Simulation summary

KBaAmO₄ in I4mm was studied in r²SCAN shifted to the HSE06 gap, where its energy at which direct absorption first reaches 1 per micrometre equals 3.16 eV, its theoretical absorption edge offset above Eg equals 0.06 eV, its energy at which direct absorption first reaches 10 per micrometre equals 4.34 eV, its linear absorption coefficient (direct transitions, 589 nm) equals 0.00 per μm and its ideal solar cell efficiency η (thickness L = 0.5 μm, direct absorption) equals 2.3 %.
Within r2SCAN, Sc₂HfCo₂ in Cmmm is found to have a Drude plasma frequency of 2.64 eV, a r.m.s. Fermi speed of 3.09 ×10⁵ m/s, a resistivity–mean free path product (ρλ) of 25.3 ×10⁻¹⁶ Ω m², a minimum unscreened plasma frequency of 1.28 eV, a Drude plasma energy (maximum over directions) of 3.39 eV and a product of bulk resistivity and mean free path (ρ0λ) along the optimal axis of 16.3 ×10⁻¹⁶ Ω m².
Hf₂CuGa₅ in P4/mmm was studied in r2SCAN, where its ρ equals 9.95 g/cc, its formation energy ΔEcp relative to the most competing phases equals 0 meV per atom, its E_coh equals 4.28 eV atom⁻¹ and its density of states at the Fermi energy equals 0.26 per eV per atom.
Within r2SCAN, VB₂/3C-SiC(110) is found to have an interfacial energy per unit area (γ_int) of 2.65 J m⁻².
Within r2SCAN, Sr₅Ir₂Ga₅ in C2/m is found to have a NN Ir–Ga separation of 2.44 Å, a shortest Ga–Ga bond length of 2.99 Å, a NN Sr–Ir separation of 3.17 Å and a NN Sr–Ga separation of 3.25 Å.
Within r2SCAN, Sr₃Ag₂Zn₂ in C2/m is found to have a shortest Zn–Zn bond length of 2.54 Å, a NN Ag–Zn separation of 2.70 Å and a NN Sr–Zn separation of 3.20 Å.
Within r2SCAN, Fe₂Rh₃ in P3̄m1 is found to have a Fe 3d PDOS at EF (states/eV/Fe atom) of 0.58 and a Rh 4d PDOS at EF (states/eV/Rh atom) of 0.80.
orthorhombic Sb₂Se₃(100) covered by cubic PbS(100) was studied in r²SCAN+rVV10, where its work per unit area to separate the interface into two free surfaces equals 0.292 J m⁻², its shortest interatomic distance across the interface equals 3.23 Å and its interface dipole Δ equals -0.00633 eV.
Within PET-MAD-S 1.6 (machine-learned potential), Ca₆ZrSe₈ in Fm3̄m ((001)-plane biaxial strain: -1.5%) is found to have a strain energy per atom of 4.319 meV per atom and an average in-plane stress (tensile positive) of -1.765 GPa.
Within r²SCAN with HSE06 band edges, F at the O position in ordered Mg₀.₂₅Zn₀.₇₅O in Pmn2₁ (lattice site 2a (0 0.83 0.12), growth environment most favourable for its incorporation) is found to have a formation energy E_f of the defect with charge +1 for a Fermi level at the top of the valence band of -1.90 eV and a formation energy E_f of the defect with charge 0 for a Fermi level at the top of the valence band of 1.25 eV.
Within r²SCAN + spin-orbit coupling, electrons in the conduction band of Ba₄O₃ in P4̄3m (remark: The undoped crystal's own electrons and holes change the coefficient by 10 μV/K or more up to 10¹⁸ per cm³ at 300 K, up to 10¹⁹ at 600 K and up to 10²⁰ at 900 K, and the second set's often at heavier doping and lower temperature too. Those values hang on the gap, and on giving electrons and holes the same relaxation time. r2SCAN usually makes a gap too narrow. HSE06 gives these bands a gap of 0.46 eV) is found to have a Seebeck coefficient at 600 K and a carrier concentration of 1e+18 cm⁻³ of -94 μV K⁻¹, a Seebeck coefficient at 600 K and a carrier concentration of 1e+19 cm⁻³ of -261 μV K⁻¹, a Seebeck coefficient at 600 K and a carrier concentration of 1e+20 cm⁻³ of -250 μV K⁻¹ and a Seebeck coefficient at 600 K and a carrier concentration of 1e+21 cm⁻³ of -78 μV K⁻¹.
Within r²SCANh, MgPb₂SSe₂ in Cmc2₁ is found to have a theoretical bandgap energy of 1.77 eV.